{"formula": "monoclinic GeSi2O6", "sg": "C2/c", "xc": "DFT-r2SCAN", "low-frequency dielectric constant": 4.5}
{"formula": "rhombohedral Sc2CF2", "sg": "R-3m", "case": "evaluated at temperature T = 300 K", "xc": "r²SCAN+rVV10", "a-axis lattice thermal conductivity of a single 100 nm grain [W m⁻¹ K⁻¹]": 20, "intragranular κ_lat along the b axis (grain size 100 nm) [W m⁻¹ K⁻¹]": 20, "lattice thermal conductivity κ_L of an individual 100 nm crystallite along the c axis [W m⁻¹ K⁻¹]": 2.3}
{"formula": "monoclinic BaZn2(AsO4)2", "sg": "P21/c", "case": "substitutional Li on the Zn site, crystallographic site 4e, x/a = 0.43, y/b = 0.08, z/c = 0.72", "xc": "r²SCAN with HSE06 band edges", "remark": "further charges may be stable", "(-/0) charge transition level above the VBM [eV]": 1.83, "(-/0) charge transition level below the CBM [eV]": 3.37}
{"formula": "trigonal CsKSbF6", "sg": "P3m1", "xc": "DFT-PBEsol", "calculated E_g [eV]": 0.00}
{"formula": "RuIr3Co", "case": "(001) thin film, film thickness ~10 Å, plane indexed on the ordered lattice, Rh replacing the outermost Ir atoms", "xc": "DFT (LDA)", "WF [eV]": 5.17}
{"formula": "zircon-type HfSiO4 (101)/cubic ZnSe (110) heterojunction", "xc": "r²SCAN+rVV10 with HSE06 band edges", "valence band step from ZnSe to HfSiO4 [eV]": -2.52, "conduction band step from ZnSe to HfSiO4 [eV]": 2.43}
{"formula": "FrPbI2Br", "sg": "P4/mmm", "xc": "DFT-HSE06", "calculated lowest direct bandgap [eV]": 1.82, "calculated band-gap energy (incl. SOC) [eV]": 0.55, "calculated SOC-corrected minimum direct gap [eV]": 0.55}
{"formula": "monoclinic Sr2CoF6", "sg": "P21/c", "xc": "DFT-HSE06", "calculated E_g [eV]": 5.07}